When electron transport in AgF [P6₃/mmc, hexagonal] is calculated with r2SCAN+SOC (remark: The undoped crystal's own electrons and holes change the coefficient by 10 μV/K or more up to 10¹⁹ per cm³ at 300 K, up to 10¹⁹ at 600 K and up to 10²⁰ at 900 K, and the second set's often at heavier doping and lower temperature too. Those values hang on the gap, and on giving electrons and holes the same relaxation time. r2SCAN usually makes a gap too narrow. HSE06 gives these bands a gap of 1.43 eV), the Seebeck coefficient at 300 K and a carrier concentration of 1e+18 cm⁻³ is -183 μV K⁻¹, the Seebeck coefficient at 300 K and a carrier concentration of 1e+19 cm⁻³ is -180 μV K⁻¹ and the Seebeck coefficient at 300 K and a carrier concentration of 1e+20 cm⁻³ is -59 μV K⁻¹.

When a sheet of CaZnAsCl [R-3m] (1 layer) is calculated with DFT-LDA, the cleavage energy E_cl is 0.25 J/m2.

We ran r2SCAN meta-GGA on SmRhSn [P-62m] and found that its reflectance dip wavelength is 430 nm and its reflectance at the dip is 45 %.

We ran rVV10 on a sheet of Ti2PSe2 (two layers, parallel, Se over P) and found that its DOS within ~0.2 eV of E_F is 0.430 states/eV per atom and its bilayer E_bind per unit area is 0.476 J/m2.

We ran r2SCAN+rVV10 on RbV₅Te₈ [C2/m, monoclinic] and found that its Bader volume averaged over Rb sites is 28.3 Å³, its Bader volume averaged over V sites is 12.0 Å³ and its Bader volume averaged over Te sites is 35.6 Å³.

When Zr₂AuZn₂ [C2/m, monoclinic] is calculated with r2SCAN meta-GGA, the average volume per atom is 18.4 Å3/atom.

When CsLaIn2I6 [R3] (+1.6% biaxial strain in the (0001) plane) is calculated with r2SCAN meta-GGA, the average volume per atom is 52.0 Å3/atom.

When As on Ge's site in Ge3SeS2 [P21/m] (site 2e at 0.34 0.25 0.83, in the growth that favours it most) is calculated with r2SCAN+rVV10 with HSE06 band edges (remark: further charges may be stable), the defect formation energy at the valence band maximum (q = +1) is 0.46 eV, the defect formation energy at the valence band maximum (q = 0) is 1.10 eV and the defect formation energy at the valence band maximum (q = -1) is 1.69 eV.

When YNi2Ge [P63/mmc] is calculated with WC, the DOS within ~0.2 eV of E_F is 0.652 states/eV per atom.

When Cd₂Zn₄S₃Se₃ [P3m1, trigonal] is calculated with GGA-PBEsol, the hole conductivity effective mass (directional harmonic mean) is 0.319 m_e, the isotropic shear modulus μ (Hill approximation) is 24.30 GPa, the E_Hill is 64.66 GPa, the elastic stiffness coefficient c11 is 94.46 GPa and the elastic stiffness coefficient c12 is 47.48 GPa.

We ran r2SCAN meta-GGA on SrAgIn₄ [Cmcm, orthorhombic] and found that its net spin moment is 0.00 Bohr magnetons per atom.

We ran r2SCAN+rVV10 with HSE06 band edges on interstitial S in InGaS3 [Cmc21] (in the growth that favours it most) and found that its defect formation energy at the valence band maximum (q = +4) is -0.18 eV, its defect formation energy at the valence band maximum (q = +3) is -0.20 eV, its defect formation energy at the valence band maximum (q = +2) is -0.21 eV, its defect formation energy at the valence band maximum (q = +1) is 0.33 eV, its defect formation energy at the valence band maximum (q = 0) is 1.34 eV and its defect formation energy at the valence band maximum (q = -1) is 4.47 eV.

We ran r2SCAN meta-GGA on Ti3Rh4Al8 [Fm-3m] and found that its slope of ln(magnetic moment) vs. ln(volume) is 7.69 and its bulk modulus −V(∂P/∂V) is 158 GPa.

We ran r2SCAN+rVV10 on SrSn₅Te₆ [C2/m, monoclinic] and found that its K_0 is 44 GPa.

When a neutral N vacancy in YHfZr₂N₄ [Cmmm, orthorhombic] is calculated with r2SCAN meta-GGA, the vacancy-induced change in total magnetic moment is 0.00 μB.

We ran r2SCAN meta-GGA on VW₇ [R3̄m, rhombohedral] and found that its bare conduction-electron plasma energy E_p is 6.50 eV, its lowest plasmon energy ħω_pl is 10.44 eV, its plasmonic figure of merit −ε′/ε″ at 633 nm is 0.03, its percentage of solar radiation absorbed by an opaque slab is 38 %, its luminous transmittance of a 10 nm thick film is 19 % and its width of the hyperbolic region is 0.00 eV.

When HfPd₂Au₆ [C2/m, monoclinic] is calculated with r2SCAN meta-GGA, the K_0 is 160 GPa.

We ran r2SCAN meta-GGA on Ru2Si [Cm] and found that its real relative permittivity (n² − k²) at 633 nm is 0.58 and its ε″(633 nm) is 27.

We ran r2SCAN meta-GGA on TmAsSe [Pnma] and found that its imaginary part of the dielectric constant due to interband transitions at 0.5 eV is 22, its imaginary part of the dielectric constant due to interband transitions at 0.75 eV is 27, its imaginary part of the dielectric constant due to interband transitions at 1 eV is 18, its imaginary part of the dielectric constant due to interband transitions at 1.25 eV is 24, its imaginary part of the dielectric constant due to interband transitions at 1.5 eV is 19 and its imaginary part of the dielectric constant due to interband transitions at 2 eV is 13.

We ran the study of a defect (r2SCAN, along one configuration coordinate) on As on Se's site in Zn2Al2Se5 [P21] and found that its full width at half maximum of the defect emission at 300 K is 0.35 eV and its Huang–Rhys parameter S of the defect center is 15.7.

We ran GGA-PBEsol on TaNbN₂ [Pmm2, orthorhombic] and found that its lowest optical phonon frequency at Γ (imaginary shown as negative) is 125.8 cm-1.

We ran r2SCAN meta-GGA on Cd₆Zn₂Se₅Te₃ [P3m1, trigonal] and found that its calculated lowest direct band-gap energy E_dir is 0.493 eV.

We ran r2SCAN meta-GGA on melt-quenched amorphous silicon aluminum oxynitride (Al/(Si+Al) = 0.37, N/(N+O) = 0.1) (remark: a learned potential made the glass) and found that its energy of formation is -2.751 eV per atom.

We ran r2SCAN+rVV10 with HSE06 band edges on SnS(100) (Pnma)/BaSnO₃(110) (Pm3̄m) and found that its barrier height for holes going from SnS to BaSnO₃ is 2.22 eV and its barrier height for electrons going from BaSnO₃ to SnS is 0.862 eV.